Calculated properties

* Nb6Mo5Al (Immm): DFT (r2SCAN) cell volume per atom 16.7 Å³/atom
* Ga₅N₂PSb₂ (R3m, rhombohedral): DFT-PBEsol cell volume per atom 19.4 Å³/atom
* GdLi₃As₂ (P3̄m1, trigonal): DFT (r2SCAN) cell volume per atom 17.8 Å³/atom
* Sn₄Co₈Y₃ (P6₃mc, hexagonal): DFT (r2SCAN) cell volume per atom 17.1 Å³/atom
* FeMgSiO₄ (Pnma, orthorhombic): r²SCAN+U cell volume per atom 10.7 Å³/atom
* ordered Mg₀.₅Zn₀.₅O (P4̄m2, tetragonal), (001) plane strained biaxially by -3%: MS2 cell volume per atom 11.6 Å³/atom
* CaRuSb (P4/nmm): DFT (r2SCAN) cell volume per atom 22.9 Å³/atom
* NbAcO₄ (I4₁/a, tetragonal): DFT (r2SCAN) cell volume per atom 15.3 Å³/atom